{"formula": "CaV2O5", "sg": "No. 63", "xc": "r2SCAN+U", "energy separation to the next valence band of the same spin [eV]": 0.00}
{"formula": "Cu2Ta3S6", "sg": "Cmc21", "xc": "DFT-r2SCAN", "ħω_p [eV]": 2.26, "rms Fermi velocity ⟨v_F²⟩^(1/2) [×10⁵ m/s]": 3.58, "resistivity–mean free path product (ρλ) [×10⁻¹⁶ Ω m²]": 35.9, "lowest Drude plasma frequency [eV]": 1.59, "maximum plasma frequency [eV]": 2.74, "ρλ along the most favorable axis [×10⁻¹⁶ Ω m²]": 26.1}